Calculated properties

According to r²SCAN, SmSbO₄ (samarium orthoantimonate) (#14) has a conventional cell volume of 311.8 Å³ and a number of atoms in the cell of 24.

At the GGA-PBEsol level, Pb₂SnTiO₆ (#123) shows a unit cell volume of 127.9 Å³ and a number of atoms in the cell of 10.

According to PET-MAD-S 1.6 (machine-learned potential), Ta₂CuAl (#47) has a unit cell volume (Z = 1) of 62.15 Å³.

According to LDA, AsTe2 (R-3m) has a unit-cell volume (hexagonal axes) of 485.6 Å³ and a number of atoms in the cell of 18.